DFT results

When AuInTe₂ in I4̄2m, #121 is calculated with r2SCAN (remark: signs depend on the cell's orientation), the second-order NLO tensor element d14 is -63.2 pm/V.
We ran r2SCAN on NdPd₂As₂ in I4/mmm, #139 and found that its atomic volume is 19.1 A^3/atom.